{"formula": "MoFe4Cu", "sg": "F-43m", "xc": "r²SCAN with spin–orbit coupling", "m_orb(Mo) for M ∥ a [μB]": -0.018, "m_orb(Fe) for M ∥ a [μB]": 0.037, "m_orb(Cu) for M ∥ a [μB]": 0.004}